Simulation summary

Within r2SCAN+U+rVV10, CsTiSnBr6 (C2) is found to have an electrons per atom (filled shells, Sn 5p) of 1.5, an electrons per atom (filled shells, Br 4p) of 5.5 and a band centre from the valence band top (filled shells, Br 4p) of -2.44 eV.
Within r2SCAN+U, V2Li4F9 (P-3c1) is found to have an electrons per atom (filled shells, V 3d) of 3.2, a band centre from the valence band top (filled shells, V 3d) of -1.75 eV, an electrons per atom (filled shells, F 2p) of 5.7 and a band centre from the valence band top (filled shells, F 2p) of -5.41 eV.
Within r2SCAN+rVV10, AuLaBaSe2S (Cmcm) is found to have an electrons per atom (filled shells, Ba 5p) of 6.0, a band centre from the valence band top (filled shells, Ba 5p) of -12.75 eV, an electrons per atom (filled shells, La 5d) of 1.9, an electrons per atom (filled shells, La 4f) of 0.2, a band centre from the valence band top (filled shells, La 4f) of -1.37 eV and an electrons per atom (filled shells, Au 5d) of 9.7.
Ir3Nb12Ta (Pmmm) was studied in r2SCAN, where its electrons per atom (filled shells, Ta 5d) equals 3.9, its band centre from the Fermi level (filled shells, Ta 5d) equals -1.88 eV, its electrons per atom (filled shells, Nb 4d) equals 4.2, its band centre from the Fermi level (filled shells, Nb 4d) equals -2.21 eV, its electrons per atom (filled shells, Ir 5d) equals 7.8 and its band centre from the Fermi level (filled shells, Ir 5d) equals -3.43 eV.
C16H12BrN3S (P-1) was studied in r2SCAN+rVV10, where its electrons per atom (filled shells, C 2p) equals 2.7, its band centre from the valence band top (filled shells, C 2p) equals -5.79 eV, its electrons per atom (filled shells, H 1s) equals 0.7, its band centre from the valence band top (filled shells, H 1s) equals -6.51 eV, its electrons per atom (filled shells, N 2p) equals 3.3 and its band centre from the valence band top (filled shells, N 2p) equals -5.13 eV.
Within r2SCAN+rVV10, Sn4InSe5 (Immm) is found to have an electrons per atom (filled shells, In 5s) of 1.5, a band centre from the Fermi level (filled shells, In 5s) of -4.36 eV, an electrons per atom (filled shells, In 5p) of 1.4, an electrons per atom (filled shells, Sn 5s) of 1.9, a band centre from the Fermi level (filled shells, Sn 5s) of -6.24 eV and an electrons per atom (filled shells, Sn 5p) of 1.8.
Within r2SCAN, Cu10ZrLa (Pmmm) is found to have an electrons per atom (filled shells, Cu 3d) of 9.7 and a band centre from the Fermi level (filled shells, Cu 3d) of -3.23 eV.
Within r2SCAN+U, CoPd2F9 (C2) is found to have an electrons per atom (filled shells, Co 3d) of 7.0, a band centre from the valence band top (filled shells, Co 3d) of -3.06 eV, an electrons per atom (filled shells, Pd 4d) of 7.7, a band centre from the valence band top (filled shells, Pd 4d) of -3.98 eV, an electrons per atom (filled shells, F 2p) of 5.6 and a band centre from the valence band top (filled shells, F 2p) of -4.33 eV.